crystal  symmetry  case  functional  remark  result
CuFeP2  P2_1/m  -  PBEsol+DMFT  -  largest lasting moment of a d shell in the paramagnet 0.099 μB; largest instantaneous moment of a d shell 1.608 μB; mass enhancement of the quasiparticles 1.147
TiNbVAl  F-43m  -  r²SCAN  may be wrong, to judge by measurements  mean spins within spheres (V) 2.10 μB
NbNiCuIn  F-43m  -  r²SCAN  -  permittivity at 633 nm (ε1) 11; permittivity at 633 nm (ε2) 21
Zr4InSbN2  P-6m2  -  r²SCAN  -  shear modulus 62.8 GPa; Young's modulus 164 GPa; Poisson ratio 0.31; density 7.46 g/cm³; hydrostatic bulk modulus 141 GPa; universal anisotropy index 0.64
Fe2Mn2Al  R-3m  -  PBEsol+DMFT  -  largest lasting moment of a d shell in the paramagnet 2.897 μB; largest instantaneous moment of a d shell 3.241 μB
Cd2TeSe  I-42d  vanadium substitutional on Cd  r2SCAN+rVV10 with HSE06 band edges  -  zero phonon line (hole capture at charge 0) 1.06 eV; relaxation energy (hole capture at charge 0) 0.31 eV; mean phonon energy (hole capture at charge 0) 18 meV; lower bound on the Huang Rhys factor (hole capture at charge 0) 17.3; classical barrier to nonradiative capture (hole capture at charge 0) 0.47 eV; emission peak if radiative (hole capture at charge 0) 0.75 eV
Zr3Rh2Zn  P4/mmm  -  r²SCAN  -  unscreened plasma energy of free electrons 4.59 eV; least unscreened plasma energy over polarisations 3.39 eV; lowest plasmon 12.30 eV; plasmonic quality −ε1/ε2 at 633 nm 0.36; sunlight absorbed by an opaque piece 39 %; daylight through a 10 nm film 28 %
MgBeSe2  I-42d  at 600 K  r²SCAN  -  cubic forces at classical thermal displacements percent of harmonic 26; four phonon percent of heat carrying phonons scattering 14; tunnelling percent of conductivity 2
Y2NiSi3  P6/mmm  -  r²SCAN  -  reflectance (450 nm) 41 %; reflectance (550 nm) 48 %; reflectance (633 nm) 53 %; reflectance (650 nm) 54 %
(NH4)2MnF6  P63mc  -  r2SCAN+U+rVV10  -  energy above hull 31 meV/atom; density 2.55 g/cm³
Zn4B6O13  I-43m  Li_{Zn}  DD-RSH-CAM  further charges may be stable  transition level above valence band (0/-1) 2.40 eV; transition level below conduction band (0/-1) 5.18 eV
Ba3Rh4In4  I-43m  -  r²SCAN  -  states at the Fermi level per eV per atom of its element (Ba 5d) 0.54; states at the Fermi level per eV per atom of its element (Rh 4d) 0.89; states at the Fermi level per eV per atom of its element (In 5s) 0.099; states at the Fermi level per eV per atom of its element (In 5p) 0.64
MnOF  P4_12_12  at 600 K  r2SCAN+U  -  frequency below which heat is carried (50%) 103 cm-1; frequency below which heat is carried (90%) 247 cm-1
TiSnS4(0 0 1)  P2_1/c  12.2 Å film  OFR2  doubtful: it includes the strain energy of another functional's geometry  surface energy -0.14 J/m²
LaIrAl4  Pmma  -  r²SCAN  -  absorption of a small sphere in water (400 to 700 nm) 12 μm²/μm³; absorption of a small sphere in water (700 to 1350 nm) 2.8 μm²/μm³
h-BN  P63/mmc  Al on B's site next to Be on B's site  PBE0  -  transition level above valence band (+1/0) 0.42 eV; transition level above valence band (0/-1) 1.60 eV
Nb5B2Sb  I4/mcm  -  r²SCAN  -  quadrupole coupling size (Sb) 111 MHz; highest NQR line (Sb) 33.2 MHz
P-6m2 MoP(0001) on P4/ncc Sr3SiO5(110)  -  -  r2SCAN+rVV10  this method failed a lab check: work of separation  work of separation 1.66 J/m²
CsCuS4  P212121  S vacancy, site 4a at 0.18 0.9 0.1, in the growth that favours it most  r2SCAN+rVV10 with HSE06 band edges  further charges may be stable  formation energy with Fermi level at valence band top (charge 0) 0.81 eV; formation energy with Fermi level at valence band top (charge -1) 2.57 eV; formation energy with Fermi level at valence band top (charge -2) 4.69 eV
Tl2VHCl6  P2_1/c  -  r2SCAN+U+rVV10  -  mean field temperature 2.2 K; Curie Weiss temperature 2.2 K; magnon bandwidth 1.2 meV
Ge7Si3  R3m  +0.8% biaxial strain in the (11-20) plane  GFN1-xTB (tight binding)  -  energy relative to the unstrained cell 1.315 meV/atom; mean in-plane stress, positive in tension 1.098 GPa
CuRuTeO6  C2/c  at 600 K  r²SCAN  -  lattice thermal conductivity within one 100 nm grain (a) 2.6 W/(m K); lattice thermal conductivity within one 100 nm grain (b) 2.6 W/(m K); lattice thermal conductivity within one 100 nm grain (c) 1.6 W/(m K)
BiCoRuO6  P312  -  r2SCAN+U  -  resistivity times mean free path along worst axis 56.8 ×10⁻¹⁶ Ω m²; spin polarisation of current 43 %
Cd3Hg2Te5  I-4m2  -  PBEsol  -  lowest optical phonon at the zone centre (negative if imaginary) 20.76 cm⁻¹
MnGa  I4/mmm  -  r²SCAN  -  volume 15.8 Å³ per atom
Ba3Lu4O9  R3  -  r²SCAN  -  elastic constant (C15) 2.6 GPa
Ta6W5Fe  Immm  -  r²SCAN  -  largest spin moment within a sphere 1.66 μB
Sr3Fe2NbO9  P-3m1  -  r2SCAN+U  -  mean Bader basin volume (Sr) 15.7 Å³; mean Bader basin volume (Fe) 7.0 Å³; mean Bader basin volume (Nb) 8.6 Å³; mean Bader basin volume (O) 12.6 Å³
AgCu2PS4  Pmn2_1  temperature: 300  HSE06  -  lattice thermal conductivity along c at 300 K by the Boltzmann equation in HSE06 1.16 W/(m K)
sodium indate (NaInO2)  R-3m  (10-11) surface plane, terminated by half a plane of Na over O  r²SCAN  -  computed gap at face 2.25 eV
ilmenite-type CuVO3  R-3  electrons  HSE06 + SOC  -  highest power factor over relaxation time (300 K) 30 ×10¹⁰ W/(m K² s); highest power factor over relaxation time (600 K) 43 ×10¹⁰ W/(m K² s); highest power factor over relaxation time (900 K) 45 ×10¹⁰ W/(m K² s)
hexagonal TaB2(0001) on a cubic Yb(100) substrate  -  -  r2SCAN+rVV10  -  work of separation 3.43 J/m²; shortest distance across 2.54 Å